Formula & Symmetry & Functional & Polycrystalline P-wave velocity [km/s] & Isotropic aggregate V_S [km/s] & Debye temperature Θ_D from the average sound velocity [K] \\
\hline
Co-Ni-Zn compound Co2Ni8Zn & C2/m & r²SCAN & 6.053 & 3.243 & 488.8 \\
TaHf2MoCo2 & Fmm2 & GGA-PBEsol & 4.549 & 2.077 & 279.5 \\